compound & symmetry & functional & result \\
\hline
Sr$_{3}$CoRuO$_{6}$ & C2/c & r2SCAN+U & elastic constant (C11) 200 GPa; elastic constant (C12) 81.0 GPa; elastic constant (C13) 75.1 GPa; elastic constant (C22) 201 GPa; elastic constant (C23) 76.8 GPa; elastic constant (C33) 162 GPa \\
MoNiRu & Cmcm & r2SCAN & elastic constant (C11) 392 GPa; elastic constant (C12) 221 GPa; elastic constant (C13) 201 GPa; elastic constant (C22) 456 GPa; elastic constant (C23) 177 GPa; elastic constant (C33) 482 GPa \\
PdCrO4 & Cmmm & r2SCAN & elastic constant (C11) 511 GPa; elastic constant (C12) 39.2 GPa; elastic constant (C13) 153 GPa; elastic constant (C22) 489 GPa; elastic constant (C23) 202 GPa; elastic constant (C33) 466 GPa \\
La$_{2}$NiRh & Amm2 & r2SCAN & elastic constant (C44) 16.6 GPa; elastic constant (C55) 31.6 GPa; elastic constant (C66) 12.7 GPa \\
MgZnSeS & P3m1 & r2SCAN & elastic constant (C11) 97.3 GPa; elastic constant (C12) 48.8 GPa; elastic constant (C13) 39.5 GPa; elastic constant (C33) 104 GPa; elastic constant (C44) 19.3 GPa; elastic constant (C14) -1.3 GPa \\
AgScSe$_{2}$ & P2$_{1}$2$_{1}$2$_{1}$ & r2SCAN & elastic constant (C11) 87.9 GPa; elastic constant (C12) 43.2 GPa; elastic constant (C13) 49.4 GPa; elastic constant (C22) 92.4 GPa; elastic constant (C23) 57.7 GPa; elastic constant (C33) 105 GPa \\
SrPd$_{2}$P$_{2}$ & I4/mmm & r2SCAN & elastic constant (C11) 173 GPa; elastic constant (C12) 69.3 GPa; elastic constant (C13) 84.3 GPa; elastic constant (C33) 195 GPa; elastic constant (C44) 65.4 GPa; elastic constant (C66) 39.8 GPa \\
RhPd$_{5}$Pt$_{4}$ & C2/m & r2SCAN & elastic constant (C11) 339 GPa; elastic constant (C12) 130 GPa; elastic constant (C13) 178 GPa; elastic constant (C22) 345 GPa; elastic constant (C23) 177 GPa; elastic constant (C33) 281 GPa \\
Au4In2AlSn3 & P3m1 & r2SCAN & elastic constant (C11) 104 GPa; elastic constant (C12) 73.5 GPa; elastic constant (C13) 57.4 GPa; elastic constant (C33) 134 GPa; elastic constant (C44) 17.5 GPa; elastic constant (C14) -1.2 GPa \\
SrSn4(PO4)6 & R-3 & r2SCAN & elastic constant (C11) 115 GPa; elastic constant (C12) 17.0 GPa; elastic constant (C13) 57.3 GPa; elastic constant (C33) 175 GPa; elastic constant (C44) 64.0 GPa; elastic constant (C14) -9.9 GPa \\
YMg$_{11}$In & C2/m & r2SCAN & elastic constant (C44) 39.6 GPa; elastic constant (C55) 32.1 GPa; elastic constant (C66) 30.9 GPa; elastic constant (C15) -0.8 GPa; elastic constant (C25) -3.3 GPa; elastic constant (C35) 0.6 GPa \\
Ba$_{6}$Pt$_{2}$As & C2/m & r2SCAN+rVV10 & elastic constant (C44) 5.9 GPa; elastic constant (C55) 8.8 GPa; elastic constant (C66) 7.5 GPa; elastic constant (C15) 3.0 GPa; elastic constant (C25) 2.3 GPa; elastic constant (C35) 6.0 GPa \\
Zr$_{3}$TaNi$_{2}$ & Fmm2 & r2SCAN & elastic constant (C44) 28.1 GPa; elastic constant (C55) 39.6 GPa; elastic constant (C66) 37.0 GPa \\
BaAlRuO$_{6}$ & P312 & r2SCAN and HSE06 & elastic constant (C11) 207 GPa; elastic constant (C12) 107 GPa; elastic constant (C13) 46.9 GPa; elastic constant (C33) 99.9 GPa; elastic constant (C44) 29.8 GPa; elastic constant (C15) -18.6 GPa \\
BaZnSi & P63/mmc & r2SCAN & elastic constant (C11) 104 GPa; elastic constant (C12) 23.5 GPa; elastic constant (C13) 24.0 GPa; elastic constant (C33) 85.0 GPa; elastic constant (C44) 29.2 GPa \\
BiTe$_{2}$Br$_{4}$ & P$\bar{1}$ & r2SCAN+rVV10 & elastic constant (C11) 21.9 GPa; elastic constant (C12) 11.9 GPa; elastic constant (C13) 15.7 GPa; elastic constant (C22) 24.0 GPa; elastic constant (C23) 15.3 GPa; elastic constant (C33) 27.1 GPa \\